DFT results

formula	space group	method	average Bader volume of Sc [Å^3]	average Bader volume of Zr [Å^3]	average Bader volume of N [Å^3]	average Bader volume of S [Å^3]
ScZrNS	R3m	r²SCAN	10.5	12.7	14.0	21.7